Calculated properties

We ran hybrid DFT (HSE06) on Fe₇Cu in Fm3̄m and found that its unit cell volume is 407.8 Å³ and its number of atoms in the cell is 32. When zircon-type holmium(III) phosphate is calculated with DFT (r2SCAN), the unit cell volume is 282.5 Å³, the number of atoms in the cell is 24 and the volume per atom is 11.77 Å³. We ran DFT (r2SCAN) on Sc₄Sb₃Se in Pm3̄m and found that its unit cell volume is 194.1 Å³ and its number of atoms in the cell is 8. When RbInGeBr6 in P312 is calculated with MS0, the unit cell volume (9 atoms) is 335.5 Å³. We ran DFT-PBEsol on cubic strontium zirconium trioxide and found that its unit cell volume is 70.45 Å³, its number of formula units Z is 1 and its volume per atom is 14.09 Å³. We ran DFT (r2SCAN) on Ba₅PtGa₅ in P6̄m2 and found that its unit cell volume (Z = 1) is 323.3 Å³. We ran r2SCAN+rVV10 on half-Heusler ScPdSb and found that its unit cell volume is 253.6 Å³ and its number of formula units Z is 4. When PbGe₅ in P3m1 is calculated with DFT (r2SCAN), the unit cell volume is 154.5 Å³, the number of atoms in the cell is 6 and the volume per atom is 25.75 Å³.